First-principles data

r²SCAN gives As2O5 [P212121] an electron DOS effective mass of 0.41 m0, a conduction band effective density of states N_c at 300 K of 6.7e+18 cm⁻³, an energy difference between the first and second conduction bands of 1.89 eV, a valence-band hole effective mass of 7.3 m0, a hole density-of-states effective mass of 8.6 m0 and an effective density of states in the valence band at 300 K of 6.3e+20 cm⁻³.
r2SCAN+rVV10 gives CsRbNiH6 [P3m1] an electron DOS effective mass of 1.8 m0, a conduction band effective density of states N_c at 300 K of 6.1e+19 cm⁻³, an energy difference between the first and second conduction bands of 1.42 eV, a valence-band hole effective mass of 5.6 m0, a hole density-of-states effective mass of 6.1 m0 and an effective density of states in the valence band at 300 K of 3.8e+20 cm⁻³.
r2SCAN+U gives Ca₂MnNbO₆ [P2₁/m] an electron DOS effective mass of 3.9 m0, a conduction band effective density of states N_c at 300 K of 2e+20 cm⁻³, an energy of the next same-spin conduction band above the lowest conduction band of 1.02 eV, a valence-band hole effective mass of 5.8 m0, a hole density-of-states effective mass of 5.6 m0 and an effective density of states in the valence band at 300 K of 3.4e+20 cm⁻³.
r2SCAN+rVV10 predicts that K₂CeI₆ [R3̄] has an electron DOS effective mass of 34 m0, a conduction band effective density of states N_c at 300 K of 4.9e+21 cm⁻³, an energy difference between the first and second conduction bands of 0.16 eV, a valence-band hole effective mass of 3.9 m0, a hole density-of-states effective mass of 8.8 m0 and an effective density of states in the valence band at 300 K of 6.6e+20 cm⁻³.
r2SCAN+rVV10 gives CsKNa₂I₄ [P2/m] an electron DOS effective mass of 0.33 m0, a conduction band effective density of states N_c at 300 K of 4.7e+18 cm⁻³, an energy difference between the first and second conduction bands of 0.64 eV, a valence-band hole effective mass of 2.5 m0, a hole density-of-states effective mass of 3.0 m0 and an effective density of states in the valence band at 300 K of 1.3e+20 cm⁻³.
r²SCAN predicts that PbPuV₂O₈ [C2/m] has an electron DOS effective mass of 16 m0, a conduction band effective density of states N_c at 300 K of 1.7e+21 cm⁻³, an energy of the next same-spin conduction band above the lowest conduction band of 0.30 eV, a spin splitting between the conduction band edges of 0.94 eV, a valence-band hole effective mass of 4.1 m0 and a hole density-of-states effective mass of 7.6 m0.
r2SCAN+rVV10 predicts that Cs₃AuHF [P2₁/m] has an electron DOS effective mass of 1.1 m0, a conduction band effective density of states N_c at 300 K of 2.7e+19 cm⁻³, an energy difference between the first and second conduction bands of 0.00 eV, a valence-band hole effective mass of 2.5 m0, a hole density-of-states effective mass of 4.9 m0 and an effective density of states in the valence band at 300 K of 2.7e+20 cm⁻³.
r2SCAN+rVV10 gives C₁₈H₁₄Cl₂PdS₂ [P1̄] an electron DOS effective mass of 9.1 m0, a conduction band effective density of states N_c at 300 K of 6.9e+20 cm⁻³, an energy difference between the first and second conduction bands of 0.00 eV, a valence-band hole effective mass of 26 m0, a hole density-of-states effective mass of 9.8 m0 and an effective density of states in the valence band at 300 K of 7.7e+20 cm⁻³.
r²SCAN gives 6H-ZnSe an electron DOS effective mass of 0.13 m0, a conduction band effective density of states N_c at 300 K of 1.2e+18 cm⁻³, an energy difference between the first and second conduction bands of 0.90 eV, a valence-band hole effective mass of 0.99 m0, a hole density-of-states effective mass of 1.6 m0 and an effective density of states in the valence band at 300 K of 5.2e+19 cm⁻³. Measurements on ZnSe (zincblende, F-43m) find a hole mass of 0.6 m_e.
r2SCAN+U gives RbNa2TiF6 [Pnnm] an electron DOS effective mass of 14 m0, a conduction band effective density of states N_c at 300 K of 1.3e+21 cm⁻³, an energy of the next same-spin conduction band above the lowest conduction band of 0.00 eV, a spin splitting between the conduction band edges of 0.45 eV, a hole density-of-states effective mass of 24 m0 and an effective density of states in the valence band at 300 K of 3e+21 cm⁻³.
r²SCAN predicts that Yb2(SeO4)3 [P21/c] has an electron DOS effective mass of 17 m0, a conduction band effective density of states N_c at 300 K of 1.8e+21 cm⁻³, an energy of the next same-spin conduction band above the lowest conduction band of 0.00 eV, a spin splitting between the conduction band edges of 3.48 eV, a hole density-of-states effective mass of 16 m0 and an effective density of states in the valence band at 300 K of 1.7e+21 cm⁻³.
r2SCAN+rVV10 gives CsReH₂Cl₈ [P1̄] an electron DOS effective mass of 8.1 m0, a conduction band effective density of states N_c at 300 K of 5.8e+20 cm⁻³, an energy of the next same-spin conduction band above the lowest conduction band of 0.69 eV, a valence-band hole effective mass of 8.1 m0, a hole density-of-states effective mass of 10 m0 and an effective density of states in the valence band at 300 K of 8.1e+20 cm⁻³.